Task: estimate the PBEsol result for MoFe$_3$Ge$_4$ (R3, no. 146) (remark: doubtful; another spin order may be lower).
Answer: net magnetic moment 3.89 μB per formula unit

Task: estimate the r2SCAN result for La2Be2GeO7 (P-421m).
Answer: magnetic moment 0.00 μB/formula unit

Q: What does r2SCAN give for Li2Ge2Se5 (Cmc21)?
A: The magnetic moment per formula unit is 0.00 μB.

Q: What does PBE give for LaIr3 (R-3m)?
A: The magnetic moment is 0.00 μB per formula unit.

Q: What does r2SCAN+U give for CaBiCoO$_5$ (P2$_1$/c, no. 14)?
A: The net magnetic moment is 0.00 μB/formula unit.

Q: What does rev-vdW-DF2+SOC give for MnFe$_3$Se$_4$ (P$\bar{4}$2m, no. 111)?
A: The magnetic moment per formula unit is 0.27 μB.

Q: What does r2SCAN give for I-copper tungsten sulfide?
A: The total magnetic moment per formula unit is 0.00 μB.

Q: What does r2SCAN give for SrY$_2$O (R$\bar{3}$m, no. 166)?
A: The magnetic moment per formula unit is 0.00 μB.